Computed values

Crystal, Space group, Functional, Calculated band gap with SOC [eV]
Al4Au2Sr3, C2/m, r²SCAN, 0.00